crystal, space group, functional, remark, result
monoclinic O4 Se1 Sr1, "P2₁/c, No. 14", DFT (r2SCAN), -, elastic constant (C44) 29.3 GPa; elastic constant (C55) 23.4 GPa; elastic constant (C66) 25.4 GPa; elastic constant (C15) 0.4 GPa; elastic constant (C25) -7.5 GPa; elastic constant (C35) -7.8 GPa
C5H4O3N2, Cmc21, r2SCAN+rVV10, elastically unstable, elastic constant (C44) 44.8 GPa; elastic constant (C55) 1.8 GPa; elastic constant (C66) -1.7 GPa
monoclinic Pd1 Pt4 Ta1, "C2/m, No. 12", DFT (r2SCAN), -, elastic constant (C46) 1.0 GPa
NaCl-type RhH, -, DFT (r2SCAN), -, elastic constant (C11) 340 GPa; elastic constant (C12) 193 GPa; elastic constant (C44) 104 GPa
GeO2, C2, DFT (r2SCAN), -, elastic constant (C46) 5.1 GPa
BaCaMgAu2, I-4m2, DFT (r2SCAN), -, elastic constant (C11) 56.0 GPa; elastic constant (C12) 37.0 GPa; elastic constant (C13) 32.4 GPa; elastic constant (C33) 65.6 GPa; elastic constant (C44) 10.8 GPa; elastic constant (C66) 22.2 GPa
Hf4NbC5, R-3m, DFT (r2SCAN), -, elastic constant (C11) 528 GPa; elastic constant (C12) 121 GPa; elastic constant (C13) 129 GPa; elastic constant (C33) 519 GPa; elastic constant (C44) 209 GPa; elastic constant (C14) 12.4 GPa
cubic B2 N4 Sr3, "Pm3̄m, No. 221", DFT (r2SCAN), -, elastic constant (C11) 166 GPa; elastic constant (C12) 32.7 GPa; elastic constant (C44) 25.0 GPa
monoclinic La3 Ni2 Sn4, "C2/m, No. 12", DFT (r2SCAN), -, elastic constant (C44) 35.8 GPa; elastic constant (C55) 17.2 GPa; elastic constant (C66) 51.4 GPa; elastic constant (C15) 5.6 GPa; elastic constant (C25) 11.7 GPa; elastic constant (C35) -9.0 GPa
rhombohedral Mn1 P1 Se3, "R3̄, No. 148", r2SCAN+rVV10, -, elastic constant (C15) 3.2 GPa
Ba4Se3S, R-3m, r2SCAN+rVV10, -, elastic constant (C11) 72.5 GPa; elastic constant (C12) 22.7 GPa; elastic constant (C13) 31.0 GPa; elastic constant (C33) 64.1 GPa; elastic constant (C44) 33.4 GPa; elastic constant (C14) -11.7 GPa
triclinic C₁₇H₁₂ClNO, "P1̄, No. 2", r2SCAN+rVV10, -, elastic constant (C45) 2.9 GPa; elastic constant (C46) 0.4 GPa; elastic constant (C56) 0.7 GPa
monoclinic Ga3 Ru1 Y3, "C2/m, No. 12", DFT (r2SCAN), -, elastic constant (C46) -1.3 GPa
triclinic Br3 Gd2 N1, "P1̄, No. 2", r2SCAN+rVV10, -, elastic constant (C45) -4.7 GPa; elastic constant (C46) -4.7 GPa; elastic constant (C56) -7.3 GPa
Ni2H, P-3m1, DFT (r2SCAN), -, elastic constant (C11) 332 GPa; elastic constant (C12) 168 GPa; elastic constant (C13) 139 GPa; elastic constant (C33) 352 GPa; elastic constant (C44) 74.0 GPa; elastic constant (C14) -13.9 GPa
Y2NiGa8, P4/mmm, DFT (r2SCAN), -, elastic constant (C11) 160 GPa; elastic constant (C12) 40.0 GPa; elastic constant (C13) 49.7 GPa; elastic constant (C33) 153 GPa; elastic constant (C44) 39.0 GPa; elastic constant (C66) 46.9 GPa